DFT results

crystal	symmetry	theory	remark	result
tetragonal PrRhSi	P4/nmm	EV93	other calculations of this phase find no net moment	net magnetic moment 2.58 μB/formula unit
orthorhombic YTa3C4	Cmmm	r2SCAN meta-GGA	-	magnetic moment per formula unit 0.00 μB
rhombohedral LiB26N26	R-3	r2SCAN+D4	the magnetic order is undecided	total spin moment 0.87 μB/formula unit
triclinic Y12Sn5S28	P1	r2SCAN+rVV10	-	total magnetic moment 0.00 μB/formula unit
monoclinic KCaWReO8	P2/c	r2SCAN meta-GGA	-	total magnetic moment 0.00 μB/formula unit
CrGa	R-3m	r2SCAN meta-GGA	-	net magnetic moment per f.u. 0.09 μB
hexagonal molybdenum mononitride (MoN)	P63/mmc	r2SCAN meta-GGA	-	total spin moment 0.00 μB/formula unit
tetragonal ScCu2Si2	I4/mmm	r2SCAN meta-GGA	-	magnetic moment 0.00 μB per formula unit